Calculated properties

1. tetragonal zirconium monotelluride in I4_1md: DFT-LDA unit cell volume 185.9 Å³, number of atoms in the cell 8
2. triclinic tetravanadium heptoxide in P-1: r2SCAN+D4 unit cell volume (Z = 2) 218.7 Å³
3. CaTaAs2 in R-3m: r2SCAN meta-GGA unit cell volume (hexagonal axes, Z = 3) 253.4 Å³
4. monoclinic KGaSe2 in C2/c: GGA-PBEsol unit cell volume 467.7 Å³, number of formula units Z 4